{"formula": "orthorhombic Sn3Ta13", "sg": "Amm2, orthorhombic", "xc": "r²SCAN", "Ta 5d contribution to N(EF) in states per eV per Ta atom": 0.73, "Sn 5s contribution to N(EF) in states per eV per Sn atom": 0.043, "Sn 5p contribution to N(EF) in states per eV per Sn atom": 0.16}
{"formula": "Y6RhO12", "sg": "R-3", "xc": "HSE", "calculated energy gap [eV]": 1.41}
{"formula": "monoclinic BiLa4SiTe2", "sg": "P2/m, monoclinic", "xc": "r2SCAN+rVV10", "atomic volume [Å^3/atom]": 33.8}
{"formula": "PmSCl", "sg": "P21/c", "xc": "r2SCAN+rVV10", "atomic volume [Å^3/atom]": 26.3}
{"formula": "monoclinic Ge2NiSr2", "sg": "C2/m, monoclinic", "xc": "r²SCAN", "Sr 4d contribution to N(EF) in states per eV per Sr atom": 0.44, "Ni 3d contribution to N(EF) in states per eV per Ni atom": 0.73, "Ge 4s contribution to N(EF) in states per eV per Ge atom": 0.028, "Ge 4p contribution to N(EF) in states per eV per Ge atom": 0.57}
{"formula": "CaLa3NiPd11", "sg": "Fmm2", "case": "(120) surface, no spin", "xc": "r²SCAN", "vacuum work function [eV]": 3.63}
{"formula": "hexagonal Er5Pt3", "sg": "P63/mcm, hexagonal", "xc": "r²SCAN", "DOS at EF with SOC [per eV per atom]": 0.79}
{"formula": "triclinic C10H16N2S4", "sg": "P-1, triclinic", "xc": "r2SCAN+rVV10", "incompressibility [GPa]": 11}